First-principles data

compound  symmetry  theory  remark  result
NaBiW2S8  No. 12  DFT-PBEsol  -  unit cell volume 1065 Å³; number of atoms in the cell 48
Heusler TiFe2Sn  -  DFT (LDA)  -  unit cell volume 205.7 Å³; number of atoms in the cell 16; volume per atom 12.85 Å³
TlZrS2Cl  No. 11  HISS  -  unit cell volume 270.4 Å³; number of formula units Z 2
Ta2MoWC3  No. 160  DFT-r2SCAN  -  unit cell volume (hexagonal axes) 247.1 Å³; number of atoms in the cell 21
Pd3Cu3Ga2  Pmmm  PET-OMat-S (machine-learned potential)  -  unit cell volume (8 atoms) 110.8 Å³
CdHgZnSe3  Cm  PET-OMAD-S (machine-learned potential)  -  unit cell volume (Z = 4) 632.6 Å³
Ag2PtCuAl2  C2  r2SCAN+rVV10  doubtful: the cells may differ in a second way, such as a distortion that only some of them made, so their differences needn't come from the stated change  unit cell volume (12 atoms) 182.6 Å³; volume per atom 15.21 Å³
stannite-type copper zinc tin sulphide  -  DFT-HSE06  -  unit cell volume (Z = 2) 321.7 Å³
Lu6TcO12  No. 148  DFT-r2SCAN  -  unit cell volume (hexagonal axes) 729.6 Å³; number of formula units Z 3; volume per atom 12.80 Å³
YScIn2N4  No. 99  MACE-MPA-0 (machine-learned potential)  -  unit cell volume 105.7 Å³; number of formula units Z 1
Ti5In  No. 38  DFT-PBEsol  -  unit cell volume (Z = 2) 208.1 Å³
Ba4Ir2O9  No. 164  DFT-r2SCAN  -  unit cell volume 238.7 Å³; number of atoms in the cell 15; volume per atom 15.91 Å³
Ga2AlP3  No. 119  DFT-r2SCAN  -  unit cell volume 244.4 Å³; number of formula units Z 2
SmNi2Sb2  No. 129  DFT-r2SCAN  -  unit cell volume 194.9 Å³; number of atoms in the cell 10
GeSi7  No. 42  DFT-PBE  -  unit cell volume (32 atoms) 668.4 Å³; volume per atom 20.89 Å³
Ag3In  No. 59  PET-MAD-S 1.6 (machine-learned potential)  -  unit cell volume (Z = 2) 146.6 Å³
InGa2Al3P6  No. 8  PET-OMat-S (machine-learned potential)  -  unit cell volume (24 atoms) 520.4 Å³
GeTiO4  P63mc  MACE-MPA-0 (machine-learned potential)  -  unit cell volume (Z = 2) 276.9 Å³; volume per atom 23.07 Å³
CaMo4Au2  No. 166  DFT-r2SCAN  -  unit cell volume (hexagonal axes, Z = 15) 1966 Å³
TiAlO3  R-3  MACE-MPA-0 (machine-learned potential)  -  unit cell volume (hexagonal axes, 30 atoms) 290.4 Å³
Nb2MoPt  No. 123  GAM  -  unit cell volume (Z = 1) 67.70 Å³; volume per atom 16.92 Å³
Ti2Co3Al  No. 123  DFT-PBEsol  -  unit cell volume 73.62 Å³; number of formula units Z 1
YO3  No. 63  DFT-r2SCAN  -  unit cell volume 182.7 Å³; number of atoms in the cell 16
rhombohedral lanthanum oxide fluoride  -  BLYP  -  unit cell volume (hexagonal axes, Z = 6) 301.2 Å³